Sr2CaO3 (space group P-3m1, No. 164)
functional: r²SCAN
RMS displacement per Cartesian direction of O atoms at 0 K: 6.0 pm
RMS displacement per Cartesian direction of O atoms at 300 K: 8.4 pm
RMS displacement per Cartesian direction of Ca atoms at 0 K: 4.7 pm
RMS displacement per Cartesian direction of Ca atoms at 300 K: 7.9 pm
RMS displacement per Cartesian direction of Sr atoms at 0 K: 3.8 pm
RMS displacement per Cartesian direction of Sr atoms at 300 K: 7.4 pm

Li4ZnRuO6 (space group C2, No. 5)
functional: r²SCAN
volume per atom: 8.9 Å³ per atom

C2/m Al2O3(100) on C2/m Ga2O3(100)
functional: r2SCAN+rVV10
separation work: 2.05 J/m^2
shortest interatomic distance across the interface: 1.92 Å
interface dipole barrier: 0.156 eV

La2YScO6 (space group P21/c), at 300 K
functional: r²SCAN
ω at 50% κph accumulation: 50 cm^-1
ω at 90% κph accumulation: 189 cm^-1

(010)-oriented (H3O)2ZrF6 surface (space group C2/c, No. 15), 2 H termination above 2 F, from the bulk band edges
functional: HSE06
surface IP: 10.37 eV

NbRu2Pt (space group P4/mmm, No. 123), under +1.12% shear between [100] and [001]
functional: PBEsol
lowest zone-centre optic mode frequency (negative when imaginary): 133.4 cm^-1

Ba2Nb15O32 (space group R-3, No. 148)
functional: HSE06
largest sphere-integrated Nb moment magnitude: 0.28 Bohr magnetons

CaNiCuGa (space group R3m, No. 160)
functional: r²SCAN
DOS at the Fermi level: 0.47 per eV per atom